First-principles data

Compound	Space group	Functional	Result
CaCdSe₈Y₄	#216	GGA-PBEsol	cell volume 1615 Å³; number of atoms in the cell 56
K₂O₂S₂U	#12	r²SCAN	cell volume (14 atoms) 323.0 Å³; volume per atom 23.07 Å³
LaSbTe	#129	GGA-PBEsol	cell volume (Z = 2) 179.4 Å³; volume per atom 29.90 Å³
Ag₂HgMg₃Y₃	#38	r²SCAN	cell volume 425.5 Å³; number of formula units Z 2
AuKSe₂	#127	r²SCAN	cell volume (8 atoms) 223.2 Å³
Mn₆NbW	#123	r²SCAN	cell volume 118.1 Å³; number of atoms in the cell 8
Ba2ZrNbO6	Fm-3m	GGA-PBE	cell volume 581.4 Å³; number of formula units Z 4
PbSe₄Sn₃	#65	GGA-PBEsol	cell volume 427.5 Å³; number of formula units Z 2
BaGa₄Ge₃	#123	r²SCAN+SOC	cell volume 174.6 Å³; number of formula units Z 1; volume per atom 21.83 Å³
MoRh4Pt2	P1	r²SCAN	cell volume (Z = 2) 201.0 Å³
Co₃La₂	#64	MACE-MPA-0 (machine-learned potential)	cell volume (Z = 4) 384.8 Å³; volume per atom 19.24 Å³
MgTaN2	I41/amd	MACE-MPA-0 (machine-learned potential)	cell volume 164.8 Å³; number of formula units Z 4; volume per atom 10.30 Å³
WRuN	R3m	SevenNet-l3i5 (machine-learned potential)	cell volume (hexagonal axes, Z = 3) 107.2 Å³
HgS₃SnTe₂Zn₃	#8	HSE06	cell volume (Z = 2) 524.3 Å³
CuBe3GaO5	R3m	r²SCAN	cell volume (hexagonal axes) 252.3 Å³; number of formula units Z 3; volume per atom 8.410 Å³
Ga₂S₂Te	#9	r²SCAN+D4	cell volume (Z = 4) 508.7 Å³